{"formula": "TiPd12Al3", "sg": "P4/mmm", "xc": "DFT-r2SCAN", "maximum ρλ over the transport axes [×10⁻¹⁶ Ω m²]": 23.3}
{"formula": "monoclinic Hf2TaReS4Se4", "sg": "No. 12", "xc": "r²SCAN+rVV10", "DOS within ~0.4 eV of EF [states/eV per atom]": 0.466}
{"formula": "Na3Li2I3Br2", "sg": "I4/mmm", "xc": "DFT-HSE06", "computed smallest direct band-gap energy Eg,dir [eV]": 4.73, "computed SOC-corrected band gap [eV]": 4.37, "computed minimum direct band gap with spin-orbit coupling [eV]": 4.37}
{"formula": "Mg2Pt4ZnSi3", "sg": "P-4m2", "xc": "DFT-r2SCAN", "ε″ (interband, 0.5 eV)": 79, "ε″ (interband, 0.75 eV)": 61, "ε″ (interband, 1 eV)": 42, "ε″ (interband, 1.25 eV)": 33, "ε″ (interband, 1.5 eV)": 28, "ε″ (interband, 2 eV)": 18}
{"formula": "monoclinic Rb2PbZrSe4", "sg": "No. 10", "xc": "r²SCAN+rVV10", "electron band mass [mₑ]": 0.70}
{"formula": "Co8Zn", "sg": "I4/mmm", "xc": "DFT-r2SCAN", "net spin moment [μB per atom]": 1.59}
{"formula": "orthorhombic CaLaPt2", "sg": "No. 38", "xc": "PBEsol+SOC", "electrical resistivity at 300 K [μΩ cm]": 21.0}
{"formula": "a-Fe0.61B0.24Si0.15", "xc": "DFT-r2SCAN", "remark": "a learned potential made the glass", "density ρ [g/cc]": 6.66}
{"formula": "melt-quenched amorphous silicon aluminum oxynitride (Al/(Si+Al) = 0.33, N/(N+O) = 0.39)", "xc": "r²SCAN+rVV10", "remark": "a learned potential made the glass; this method failed its lab check; its conductivities tend to be low", "thermal conductivity (Allen-Feldman, 300 K) [W/m-K]": 1.22, "heat diffusivity at room temperature [mm²/s]": 0.581}
{"formula": "monoclinic LiTlSrO3", "sg": "No. 11", "xc": "DFT-r2SCAN", "minimum Li–O interatomic distance [Å]": 1.88, "minimum Tl–O interatomic distance [Å]": 2.21, "minimum Sr–O interatomic distance [Å]": 2.54}
{"formula": "melt-quenched amorphous Te0.69As0.31", "xc": "r²SCAN+rVV10", "remark": "a learned potential made the glass", "cv (harmonic, 500 K) [J/(g K)]": 0.222, "cv (harmonic, 600 K) [J/(g K)]": 0.223}
{"formula": "tetragonal PbEu2SnTe4", "sg": "No. 123", "xc": "r²SCAN+rVV10", "mean Pb Bader volume [Å^3]": 27.8, "mean Eu Bader volume [Å^3]": 21.9, "mean Sn Bader volume [Å^3]": 27.0, "mean Te Bader volume [Å^3]": 43.5}
{"formula": "W(100) [Pm-3n] on SrO2(001) [I4/mmm]", "xc": "r²SCAN+rVV10", "remark": "this method failed a lab check: work of separation", "separation work [J/m^2]": 6.41}
{"formula": "AuAs2", "sg": "C2/c", "xc": "DFT-r2SCAN", "absorptive part ε2 of the interband dielectric function averaged from 800 to 2500 nm": 13}
{"formula": "monoclinic double perovskite Sr2CaMoO6", "case": "mobile electrons", "xc": "r²SCAN+SOC", "(S²σ/τ)_max at room temperature [×10¹⁰ W/(m K² s)]": 15, "(S²σ/τ)_max at T = 600 K [×10¹⁰ W/(m K² s)]": 33, "(S²σ/τ)_max at T = 900 K [×10¹⁰ W/(m K² s)]": 42}
{"formula": "monoclinic W4SeTe7", "sg": "No. 8", "xc": "DFT-HSE06", "computed min. direct gap [eV]": 1.260}